Calculated properties

* SbAl3P4 (P3m1): HSE lowest optical phonon at the zone centre (negative if imaginary) -37.79 cm⁻¹
* Co3O2F4 (P-1): r²SCAN+U plasma frequency 0.19 eV, rms Fermi velocity 0.77 ×10⁵ m/s, lowest plasma frequency 0.14 eV, highest plasma frequency 0.25 eV, resistivity times mean free path along best axis 674 ×10⁻¹⁶ Ω m², spin polarisation of current 100 %
* CsSmS2 (R-3m): r²SCAN+rVV10 (remark: without LO-TO splitting) top optical phonon 270 cm-1
* Co5RhO8 (R-3m): r²SCAN+U electron density of states mass 2.1 m_e, effective density of conduction states at 300 K 7.4e+19 per cm³, distance to the next conduction band of its spin 0.10 eV, hole mass 5.5 m_e, hole density of states mass 15 m_e, effective density of valence states at 300 K 1.5e+21 per cm³
* ScPt2Cu (I4/mmm): r²SCAN mean interband ε2 from 800 to 2500 nm 18
* CrPSe2S2 (C2/m): r²SCAN+rVV10 electrons per atom (filled shells, Cr 3d) 4.7, band centre from the valence band top (filled shells, Cr 3d) -2.48 eV, electrons per atom (filled shells, P 3p) 2.9, electrons per atom (filled shells, Se 4p) 4.4, band centre from the valence band top (filled shells, Se 4p) -2.63 eV, electrons per atom (filled shells, S 3p) 4.5
* AgNiF5 (C2/c): r²SCAN+U Curie Weiss temperature -54 K
* film of BN(0001) [P63/mmc] on BaSnO3(110) [Pm-3m], lattice match 2: r²SCAN+rVV10 work of separation 0.431 J/m², shortest distance across 1.56 Å, interface dipole 0.638 eV